Computed values

crystal, symmetry, functional, formation energy [eV per atom], measured
β-CdO3Te, -, "HSE06, corrected for spin-orbit coupling", -1.07, CdO3Te (amorphous): formation enthalpy -618 kJ/mol
AgCuZr2, P4mm, HSE06, -0.12, -
CeSe8Tl3Y3, R-3m, r²SCAN+rVV10, -1.63, -
IrTiV2, P42/mmc, r2SCAN, -0.57, -
NSnTi3, Pm-3m, r2SCAN, -0.98, -
As2Se5Si, P21/m, r²SCAN+rVV10, -0.24, -
GeMn4Sc4Si3, Pm, r2SCAN, -0.67, -
GaSiZr4, I422, optPBE-vdW, -0.60, -